First-principles data

At the DFT (r2SCAN) level, YbNiIr intermetallic (No. 74) shows an ε1 at 633 nm of -11 and an ε2 at 633 nm of 20.
According to DFT (r2SCAN), NiPdZn2 intermetallic (No. 225) has an ε″ (interband, 0.5 eV) of 39, an ε″ (interband, 0.75 eV) of 24, an ε″ (interband, 1 eV) of 16, an ε″ (interband, 1.25 eV) of 15, an ε″ (interband, 1.5 eV) of 15 and an ε″ (interband, 2 eV) of 12.
At the DFT (r2SCAN) level, calcium copper germanide (CaCu2Ge2) (No. 139) shows an electron-phonon interaction constant λel-ph of 0.31, a proportion of the total e-ph coupling strength λ carried by the three lowest-lying branches of 36 %, a critical temperature for superconductivity of 0.00 K, a Tc (anisotropic) of 0.00 K, a renormalized Sommerfeld coefficient γ0(1 + λep) of 4.5 mJ/(K² mol of formula units) and a total DOS at the Fermi level (both spins) of 0.29 per eV per atom.
According to DFT (PBEsol), ScCoB4 (Pbam) has a superconducting transition temperature for μ* = 0.10 of 0.87 K and a superconducting transition temperature for μ* = 0.16 of 0.00 K.
According to DFT (r2SCAN), FeNi7 intermetallic (No. 225) has an elongation of the equilibrium crystal shape of 1, a degree of flatness of the equilibrium particle shape of 1, an area-weighted mean surface energy from the Wulff construction of 2.313 J/m², an E_form (5 nm NP) of 0.147 eV per atom and a sphericity of the Wulff shape of 0.94.
At the r2SCAN+DMFT at 600 K level, Mg2TiVN4 (R-3m) (double counting: following, bands: r2scan, kelvin: 600) shows a smaller of the magnetic-ion shares of the valence and conduction band edge states in DMFT, taken as 0 when no gap exists or a wide band sets it of 0.00 %.
At the r2SCAN+U level, magnesium uranium molybdenum oxide (Mg2UMoO6) (No. 146) shows a number of electrons in occupied 2p states per O atom of 5.0 and a band center ε_2p − E_VBM of occupied O states of -3.49 eV.
According to DFT (r2SCAN), lanthanum gallium nitride (La4GaN2) (No. 63) has a number of electrons in occupied 5d states per La atom of 1.8, a band center ε_5d − EF of occupied La states of -1.86 eV, a number of electrons in occupied 4f states per La atom of 0.2, a band center ε_4f − EF of occupied La states of -1.88 eV, a number of electrons in occupied 4s states per Ga atom of 1.2 and a band center ε_4s − EF of occupied Ga states of -5.69 eV.
According to DFT (r2SCAN), the (11-1) surface of Cu2Ga2Se3S (C2) (ending in CuGaSeS over GaSe2, from the bulk band edges) has a surface ionization energy of 5.2 eV.
According to r2SCAN+rVV10, a tetragonal TiAl(001)/orthorhombic GeS(100) stack (remark: this method failed a lab check: work of separation) has a work of separation W_sep of 3.50 J/m².
According to DFT (r2SCAN), ordered Ga0.25In0.75As (No. 164) (remark: without LO-TO splitting) has a highest Γ-point phonon frequency of 151 cm-1.
According to DFT (r2SCAN), HfNiAs (P-6m2) has an ε1 at 633 nm of 7.4 and an ε2 at 633 nm of 14.
According to r2SCAN+rVV10, CsTlGeSeS2 (No. 12) has a number of electrons in occupied 5p states per Cs atom of 6.0, a band center ε_5p − E_VBM of occupied Cs states of -7.85 eV, a number of electrons in occupied 6s states per Tl atom of 1.9, a band center ε_6s − E_VBM of occupied Tl states of -3.94 eV, a number of electrons in occupied 6p states per Tl atom of 1.0 and a number of electrons in occupied 4s states per Ge atom of 1.2.
At the hybrid DFT (HSE06) level, oxygen incorporated on the nitrogen sublattice in rocksaline MgMoN2 (remark: further charges may be stable) shows a (0/+) defect level above the top of the valence band of 0.94 eV and a (0/+) defect level below the bottom of the conduction band of 0.30 eV.
At the DFT (r2SCAN) level, the (115) surface of Ta5Re2Os8Al5 intermetallic (No. 123) shows a work function of 4.9 eV.
According to DFT (r2SCAN), the beta-SiC(110) surface has a surface energy σ of 3.2 J/m². Experimentally, SiC (phase not stated) has a mean surface energy of 2.8 J/m² (ceramic).